With r2SCAN+U+rVV10, we obtain for PbMn2Br6 [C2/m] a unit cell volume of 538.4 Å³, a number of formula units Z of 2 and a volume per atom of 29.91 Å³.